{"formula": "trigonal Pt2SSe5Ta", "sg": "#156", "case": "under 3 GPa", "xc": "r²SCAN+D3(BJ)", "ΔV/V_0 [%]": -6.978}
{"formula": "tetragonal As2La2Y", "sg": "#127", "xc": "r2SCAN meta-GGA", "density ρ [g/cm³]": 6.24, "energy above the convex hull of competing phases [meV atom⁻¹]": 44, "cohesive energy per atom [eV per atom]": 4.97, "electronic density of states at the Fermi level N(E_F) [per eV per atom]": 0.78}
{"formula": "tetragonal BiCa2NSr", "sg": "#123", "case": "O atom occupying a Bi lattice site, growth conditions most conducive to defect formation", "xc": "r²SCAN+rVV10 with HSE06 band edges", "defect formation energy of the +1 charge state for E_F at the valence band edge [eV]": 1.83, "defect formation energy of the 0 charge state for E_F at the valence band edge [eV]": 2.16, "defect formation energy of the -1 charge state for E_F at the valence band edge [eV]": 3.10}
{"formula": "alpha-O8V2Zn3(130)", "case": "O (out of ZnO2) termination above O (out of VO), Zn, a half-occupied layer of O, V (out of VO), O, ZnO (out of ZnO2) and O, from the bulk band edges", "xc": "r2SCAN meta-GGA", "surface ionization potential (IP) [eV]": 8.28}